Computed values

Calculations on Ti3Pt4Al in Pmma with r²SCAN yield an average volume of titanium atoms by Bader partitioning of 9.6 Å³, an average volume of platinum atoms by Bader partitioning of 21.6 Å³ and an average volume of aluminum atoms by Bader partitioning of 6.5 Å³.